Simulation summary

Au1 Mn1 Si2 in No. 12
functional: r²SCAN
magnetic moment: 0.00 μB/formula unit

Po1 Se3 in No. 164
functional: optB86b-vdW
magnetic moment: 0.00 μB/formula unit

Hg1 Ni1 O8 Pt3 in No. 166
functional: r2SCAN+U
magnetic moment: 0.00 μB/formula unit

Co3 Ir2 in No. 71
functional: GGA-PBE
remark: another spin order may be lower
magnetic moment: 4.77 μB/formula unit

MgOsGe2 in Cmcm
functional: r²SCAN
magnetic moment: 0.00 μB/formula unit

Fe2AgS3 in P21/c
functional: GGA-PBEsol
remark: doubtful
magnetic moment: 0.12 μB/formula unit

siderite (iron(II) carbonate) in No. 167
functional: revPBE
remark: in its own antiferromagnetic order
magnetic moment: 0.00 μB/formula unit

Cu4Fe2O5 in Pc
functional: r2SCANh
magnetic moment: 0.00 μB/formula unit

ZnNiF6 in R-3
functional: r²SCAN
magnetic moment: 0.00 μB/formula unit

MnAg3Zn4 in P4/mmm
functional: GGA-PBEsol
magnetic moment: 2.68 μB/formula unit

gallium monophosphide (GaP) in No. 186
functional: r²SCAN
magnetic moment: 0.00 μB/formula unit

Co2 La4 Sn5 in No. 12
functional: r²SCAN
magnetic moment: 0.00 μB/formula unit

Fe1 S4 Zn3 in No. 121
functional: GGA-PBEsol
remark: another spin order may be lower
magnetic moment: 4.0 μB/formula unit

LaI in R-3m
functional: r²SCAN
magnetic moment: 0.91 μB/formula unit

Gd1 In1 Pd2 in No. 225
functional: GGA-PBE
magnetic moment: 0.00 μB/formula unit

Al2 Cu1 Na1 O4 in No. 164
functional: r²SCAN
magnetic moment: 0.00 μB/formula unit

Ba1 Se4 Tb2 in No. 62
functional: r²SCAN
remark: 4f moments left out
magnetic moment: 0.00 μB/formula unit

Ga5 Mg1 Ni1 in No. 123
functional: r²SCAN
magnetic moment: 0.00 μB/formula unit

C12H9EuN2O8 in Cc
functional: r2SCAN+rVV10
magnetic moment: 6.02 μB/formula unit

Pd1 Sb3 Zr2 in No. 115
functional: rev-vdW-DF2
magnetic moment: 0.00 μB/formula unit

Mo1 Re3 Se2 Te6 in No. 156
functional: LDA
magnetic moment: 0.00 μB/formula unit

F6 Fe1 Sr1 in No. 148
functional: AM05
remark: another spin order may be lower
magnetic moment: 2.0 μB/formula unit

B4 Li2 Mg5 N8 in No. 5
functional: r²SCAN
magnetic moment: 0.00 μB/formula unit

C12H13BNF in No. 1
functional: r2SCAN+D4
magnetic moment: 0.00 μB/formula unit